DFT results

Crystal	Symmetry	Method	Result
AsAuSr2	Fm-3m, cubic	GGA-PBEsol	volume of the unit cell (Z = 4) 423.3 Å³; volume per atom 26.46 Å³
Cd2S4SeZn3	R3m, rhombohedral	PET-OMat-S+D3(BJ) (machine-learned potential)	unit cell volume (hexagonal axes) 669.5 Å³; number of formula units Z 3
NaBi3O2(PO4)2	P1	r2SCAN meta-GGA	volume of the conventional unit cell (Z = 1) 225.4 Å³; volume per atom 14.09 Å³
copper(III) fluoride	C2/m, monoclinic	HSE06+D3	unit cell volume (16 atoms) 199.4 Å³
Co3InSe4	C2, monoclinic	r2SCAN meta-GGA	volume of the unit cell (32 atoms) 729.9 Å³
AgCrTiS4	P2/m	r2SCAN meta-GGA	conventional cell volume (Z = 1) 133.4 Å³
LaSeBr	P4/nmm	HSE06+D3	unit cell volume 162.2 Å³; number of atoms in the cell 6; volume per atom 27.03 Å³
CdNaP	P63/mmc, hexagonal	vdW-DF	conventional cell volume 146.8 Å³; number of atoms in the cell 6
Ca3GeO	Imma	MACE-MPA-0 (machine-learned potential)	cell volume 434.6 Å³; number of formula units Z 4
GaS3Tb4	Pm-3m, cubic	r2SCAN meta-GGA	unit-cell volume (8 atoms) 179.0 Å³
CuNaRbSb	P21/m, monoclinic	GGA-PBEsol	cell volume V (Z = 2) 228.7 Å³
Cu3S2	P-421m, tetragonal	r2SCAN meta-GGA	cell volume 153.0 Å³; number of formula units Z 2
As2Br2HgIn2	C2, monoclinic	PW91	unit-cell volume (Z = 2) 465.0 Å³
Y4Bi2SbSe	P2/m	r2SCAN+rVV10	unit-cell volume (Z = 1) 231.0 Å³; volume per atom 28.88 Å³
antiperovskite Sc3InC	Pm-3m	r2SCAN meta-GGA	unit cell volume 94.21 Å³; number of atoms in the cell 5
ScLaAl2O6	P-3m1	MACE-MPA-0 (machine-learned potential)	unit-cell volume (Z = 1) 120.1 Å³; volume per atom 12.01 Å³
InNaO6Ti2	Pmc21, orthorhombic	r2SCAN meta-GGA	conventional cell volume 214.2 Å³; number of atoms in the cell 20
SrSn6N8	Imm2	r2SCAN meta-GGA	unit cell volume (30 atoms) 558.9 Å³
Hg2S4Si	I-4, tetragonal	GGA-PBEsol	unit cell volume (14 atoms) 314.3 Å³
CaMg2	P63/mmc, hexagonal	GGA-PBEsol	unit cell volume (12 atoms) 331.5 Å³; volume per atom 27.62 Å³
M'-yttrium tantalate	P2/c, monoclinic	revPBE+D3	conventional cell volume 147.7 Å³; number of formula units Z 2; volume per atom 12.31 Å³
Br2Cl4Tl2W	C2/m, monoclinic	PET-OMat-S (machine-learned potential)	unit cell volume (18 atoms) 556.8 Å³; volume per atom 30.93 Å³
F2O3Si2	Fdd2, orthorhombic	GGA-PBE	volume of the unit cell 948.6 Å³; number of formula units Z 8; volume per atom 16.94 Å³
AlB2-type niobium diboride	-	r2SCAN meta-GGA	conventional cell volume (Z = 1) 27.72 Å³